Calculated properties

| Crystal | Space group | Theory | Remark | Total magnetic moment [μB per formula unit] |
|---|---|---|---|---|
| CsMn2SnO6 | No. 6 | DFT-PBE | - | 0.00 |
| MgZnSn2As4 | No. 82 | r²SCAN+rVV10 | - | 0.00 |
| lithium niobite (LiNbO2) | - | DFT-PBE | - | 0.00 |
| BiFeSbO6 | No. 149 | r²SCAN+U | - | 4.25 |
| Te2SO7 | No. 31 | r²SCAN+D4 | - | 0.00 |
| bismuth ferrite | No. 160 | DFT-r2SCAN | other calculations of this phase find no net moment | 4.36 |
| AgMoCl4 | C2/c | r²SCAN+U+rVV10 | - | 0.00 |
| La7Cu8RhO16 | No. 2 | r²SCANh | - | 0.00 |
| Y2(CN2)3 | R-3c | r²SCAN+rVV10 | - | 0.00 |
| CrNi5 | No. 123 | DFT-PBEsol | another spin order may be lower | 1.95 |
| SrGa2O4 | C2 | DFT-r2SCAN | - | 0.00 |
| Li2RhF7 | No. 84 | DFT-r2SCAN | - | 0.00 |
| VPd3Ni2Si3 | No. 38 | SCAN | another spin order may be lower | 2.28 |
| Ba3Er2O6 | C2/m | DFT-r2SCAN | 4f moments left out | 0.00 |
| K2CuCl4 | No. 139 | DFT-r2SCAN | - | 0.00 |
| YZrFe2Co2 | No. 44 | DFT-PBE | another spin order may be lower | 4.85 |
| CdAl2P4H4 | I-4 | HSEsol | - | 0.00 |
| Li13Cu4Cl9 | Cmmm | rev-vdW-DF2 | - | 0.00 |
| ScZrCo2Ga2 | No. 31 | DFT-PBE | - | 0.00 |
| HfTiH3 | No. 67 | DFT-PBEsol | - | 0.00 |
| Cu4CrFeSi2Se8 | No. 38 | DFT-r2SCAN | another spin order may be lower | 8.0 |
| TcP | P63/mmc | DFT-r2SCAN | - | 0.00 |
| Tl2MnSnTe4 | I-42m | DFT-HSE06 | - | 0.00 |
| Fe7Al | No. 225 | v2-sregTM | - | 16.74 |
| ZrTi2N4 | No. 91 | DFT-r2SCAN | - | 0.00 |
| Fe5Ir | No. 12 | vdW-DF-cx | another spin order may be lower | 12.78 |
| CaYAsTe | No. 11 | DFT-PBE | - | 0.00 |
| FeB-type titanium monosilicide | No. 62 | DFT-r2SCAN | - | 0.00 |
| SrCa2CdO4 | No. 65 | DFT-r2SCAN | - | 0.00 |
| Mn2Fe3 | No. 15 | DFT-r2SCAN | - | 15.87 |
| Fe7CoPdNi5 | No. 99 | rSCAN | another spin order may be lower | 25.13 |
| Cs2Pd(BrO3)6 | No. 148 | DFT-r2SCAN | - | 0.00 |